DFT results

Q: What does DFT-r2SCAN give for Ba2Pt3AgGa4 [P-4m2, no. 115]?
A: The 400–700 nm absorption cross section per volume of a sphere in water in the small-particle limit is 26 μm²/μm³ and the 700–1350 nm absorption cross section per volume of a sphere in water in the small-particle limit is 5.5 μm²/μm³.

Task: estimate the DFT-r2SCAN result for Sc2RhGa3 [P6_3/mmc, no. 194].
Answer: 400–700 nm absorption cross section per volume of a sphere in water in the small-particle limit 14 μm²/μm³ and 700–1350 nm absorption cross section per volume of a sphere in water in the small-particle limit 4.3 μm²/μm³

Task: estimate the DFT-r2SCAN result for PdPtAu6 [P4/mmm, no. 123].
Answer: 400–700 nm absorption cross section per volume of a sphere in water in the small-particle limit 19 μm²/μm³ and 700–1350 nm absorption cross section per volume of a sphere in water in the small-particle limit 5.4 μm²/μm³

Q: What does DFT-r2SCAN give for NbV4N2 [C2/m, no. 12]?
A: The 400–700 nm absorption cross section per volume of a sphere in water in the small-particle limit is 11 μm²/μm³ and the 700–1350 nm absorption cross section per volume of a sphere in water in the small-particle limit is 4.1 μm²/μm³.

Q: What does DFT-r2SCAN give for Sr2Ag2Sn [C2/c, no. 15]?
A: The 400–700 nm absorption cross section per volume of a sphere in water in the small-particle limit is 25 μm²/μm³ and the 700–1350 nm absorption cross section per volume of a sphere in water in the small-particle limit is 5.2 μm²/μm³.

Task: estimate the DFT-r2SCAN result for YHfGe4 [Amm2, no. 38].
Answer: 400–700 nm absorption cross section per volume of a sphere in water in the small-particle limit 13 μm²/μm³ and 700–1350 nm absorption cross section per volume of a sphere in water in the small-particle limit 4.1 μm²/μm³

Task: estimate the DFT-r2SCAN result for Zr2Pd2Cu [P4/mbm, no. 127].
Answer: 400–700 nm absorption cross section per volume of a sphere in water in the small-particle limit 14 μm²/μm³ and 700–1350 nm absorption cross section per volume of a sphere in water in the small-particle limit 6.0 μm²/μm³

Task: estimate the DFT-r2SCAN result for TiHg [P4/mmm, no. 123].
Answer: 400–700 nm absorption cross section per volume of a sphere in water in the small-particle limit 16 μm²/μm³ and 700–1350 nm absorption cross section per volume of a sphere in water in the small-particle limit 6.3 μm²/μm³

Task: estimate the DFT-r2SCAN result for Ca12Au6Al [Im-3, no. 204].
Answer: 400–700 nm absorption cross section per volume of a sphere in water in the small-particle limit 39 μm²/μm³ and 700–1350 nm absorption cross section per volume of a sphere in water in the small-particle limit 6.9 μm²/μm³

Q: What does DFT-r2SCAN give for Y3HgCd3Ga2 [P-62m, no. 189]?
A: The 400–700 nm absorption cross section per volume of a sphere in water in the small-particle limit is 13 μm²/μm³ and the 700–1350 nm absorption cross section per volume of a sphere in water in the small-particle limit is 5.2 μm²/μm³.

Q: What does DFT-r2SCAN give for Zr4CuSi4 [C2/m, no. 12]?
A: The 400–700 nm absorption cross section per volume of a sphere in water in the small-particle limit is 14 μm²/μm³ and the 700–1350 nm absorption cross section per volume of a sphere in water in the small-particle limit is 4.7 μm²/μm³.

Q: What does DFT-r2SCAN give for BiPt2O4 [I4_1/a, no. 88]?
A: The 400–700 nm absorption cross section per volume of a sphere in water in the small-particle limit is 8.9 μm²/μm³ and the 700–1350 nm absorption cross section per volume of a sphere in water in the small-particle limit is 16 μm²/μm³.